Computed values

Within r2SCAN+rVV10, AsBi2La4Se (#10) is found to have a cell volume V of 259.0 Å³ and a number of formula units Z of 1.
Within r2SCAN+D3(BJ), AlB5N6 (#189) is found to have a cell volume V of 113.6 Å³ and a number of formula units Z of 1.
Within SevenNet-0 (machine-learned potential), Hf5Ru (#123) is found to have a cell volume V of 123.6 Å³ and a number of atoms in the cell of 6.
RbNaAl2(CN2)4 (P21212) was studied in r2SCANh, where its cell volume V (64 atoms) equals 765.4 Å³.
Within r2SCAN, CrNi8 (#139) is found to have a cell volume V (Z = 2) of 193.3 Å³.
BaFe2HfO6 (#123) was studied in MACE-MPA-0 (machine-learned potential), where its cell volume V equals 119.8 Å³ and its number of formula units Z equals 1.
LiAg3Cl4 (P-43m) was studied in optB88-vdW, where its cell volume V equals 205.6 Å³ and its number of atoms in the cell equals 8.
Within AM05, N2TaTi (#36) is found to have a cell volume V of 161.2 Å³ and a number of formula units Z of 4.